r2SCAN+rVV10 predicts that AgPtTe4 (space group P-3m1) has a unit cell volume of 150.7 Å³, a number of atoms in the cell of 6 and a volume per atom of 25.12 Å³.
r2SCAN predicts that YU2S2 (space group P-3m1) has a unit cell volume (5 atoms) of 103.6 Å³.
r2SCAN predicts that ordered CoGe0.3Si0.7 (space group #4) has a volume of the unit cell (40 atoms) of 438.4 Å³.
PBE gives Rb3Cu8S6 (space group #12) a volume of the unit cell (Z = 2) of 674.2 Å³.
r2SCAN gives ZrTi3Ni4In2Sb2 (space group #5) a volume of the unit cell of 423.6 Å³ and a number of formula units Z of 2.
r2SCAN gives Sr2Pt4AgZn3 (space group #115) a cell volume (Z = 1) of 197.8 Å³.
PET-OMat-S (machine-learned potential) predicts that LiMgPdHg (space group F-43m) has a volume of the unit cell (16 atoms) of 278.4 Å³ and a volume per atom of 17.40 Å³.
PBEsol predicts that In4AlP2Sb3 (space group #160) has a conventional cell volume (hexagonal axes) of 905.5 Å³ and a number of formula units Z of 3.
rev-vdW-DF2 gives rhombohedral S (space group R-3) a unit cell volume (hexagonal axes, 18 atoms) of 405.4 Å³.
MACE-MPA-0 (machine-learned potential) predicts that In2Al2PAs3 (space group R3m) has a volume of the conventional unit cell (hexagonal axes, 24 atoms) of 612.3 Å³.
PET-OMat-S (machine-learned potential) predicts that Sn4AsI3Br2 (space group #12) has a unit cell volume of 758.1 Å³, a number of atoms in the cell of 20 and a volume per atom of 37.90 Å³.
PET-OMAD-S+D3(BJ) (machine-learned potential) gives TiSiC2 (space group #186) a volume of the unit cell of 91.09 Å³, a number of atoms in the cell of 8 and a volume per atom of 11.39 Å³.
r2SCAN predicts that Al (space group #225) has a cell volume V (4 atoms) of 63.71 Å³.
r2SCAN gives V2MoCr (space group #216) a volume of the conventional unit cell (16 atoms) of 212.3 Å³.
r2SCAN+D3(BJ) gives GaB3N3P (space group Pmm2) a volume of the conventional unit cell of 93.78 Å³, a number of formula units Z of 1 and a volume per atom of 11.72 Å³.
PET-OMat-S (machine-learned potential) gives lautite (CuAsS) a unit-cell volume of 236.6 Å³ and a number of formula units Z of 4.